Formula, Space group, Case, Theory, Harmonic mean of the directional hole effective masses [m_0]
TaCu₃S₃Te, "R3m, no. 160", -1% uniaxial strain parallel to [11̄00], rev-vdW-DF2, 0.630